Computed values

With HSE06, we obtain for monoclinic CsY(SeO3)Cl2 (P21/c, #14) a theoretical E_g^dir of 6.00 eV and a theoretical band gap with SOC of 5.95 eV.

Calculations on monoclinic NaH3Se2O6 (P21/c, #14) with HSE06+D3 yield a theoretical E_g^dir of 6.09 eV. When it is measured, the optical gap is 4.95 eV (α, single crystal, 293 K, optical absorption edge).